GGA-PBEsol predicts that LaTaSe4 (Cmc21) has a volume of the unit cell (Z = 4) of 601.3 Å³.

r²SCAN predicts that vanadyl phosphate (C2/c) (remark: doubtful: two programs disagree under PBEsol) has a volume of the unit cell of 312.9 Å³ and a number of formula units Z of 4.

r²SCAN predicts that Ca4In2N (I41/amd) has a volume of the unit cell of 695.8 Å³, a number of formula units Z of 4 and a volume per atom of 24.85 Å³.

SCAN+rVV10 predicts that KLi2SeCl (I4mm) has a volume of the unit cell of 223.8 Å³ and a number of atoms in the cell of 10.

r²SCAN gives NiPtP4 (Pna2_1) a volume of the unit cell of 350.6 Å³ and a number of formula units Z of 4.

r²SCAN predicts that Y2RuB6 (Pbam) has a volume of the unit cell of 385.6 Å³, a number of atoms in the cell of 36 and a volume per atom of 10.71 Å³.

r2SCAN+rVV10 predicts that CsNa3Sr4Cl12 (Im-3) has a volume of the unit cell of 1210 Å³ and a number of atoms in the cell of 40.

GGA-PBE predicts that LuCo3Be2 (P6/mmm) has a volume of the unit cell (6 atoms) of 72.06 Å³.

r²SCAN gives Ba3SrMg2Si4O14 (Cm) a volume of the unit cell of 713.3 Å³ and a number of atoms in the cell of 48.

r²SCAN gives Cu2B3N3I2 (P321) a volume of the unit cell of 179.6 Å³, a number of formula units Z of 1 and a volume per atom of 17.96 Å³.

GGA-PBEsol predicts that ZrPt6Al (P4/mmm) has a volume of the unit cell of 122.1 Å³, a number of formula units Z of 1 and a volume per atom of 15.26 Å³.

vdW-DF-cx predicts that C49 zirconium disilicide has a volume of the unit cell (Z = 4) of 199.6 Å³ and a volume per atom of 16.63 Å³.